Calculated properties

## Fe-langasite Sr<sub>3</sub>Fe<sub>3</sub>NbSi<sub>2</sub>O<sub>14</sub>, temperature: 300 K
r²SCAN+U results
lattice thermal conductivity (a): 1.1 W/(m K)
lattice thermal conductivity (b): 1.1 W/(m K)
lattice thermal conductivity (c): 1.7 W/(m K)

## Mn2CrO4 (C2/c), at 300 K
r²SCAN+U results
lattice thermal conductivity (a): 18 W/(m K)
lattice thermal conductivity (b): 19 W/(m K)
lattice thermal conductivity (c): 18 W/(m K)

## HfNF (P2<sub>1</sub>/c), temperature: 600 K
r²SCAN results
lattice thermal conductivity: 3.5 W/(m K)
isotopically pure lattice thermal conductivity: 3.5 W/(m K)
lattice thermal conductivity in 100 nm grains: 3.3 W/(m K)
lattice thermal diffusivity: 1.1 mm²/s
isochoric heat capacity: 3.11 MJ/(m³ K)
heat capacity weighted anharmonic linewidth percent of frequency: 5.6

## Lu<sub>2</sub>CAt<sub>2</sub> (P-3m1), temperature: 300 K
r²SCAN+rVV10 results
lattice thermal conductivity (a): 4.6 W/(m K)
lattice thermal conductivity (b): 4.6 W/(m K)
lattice thermal conductivity (c): 0.78 W/(m K)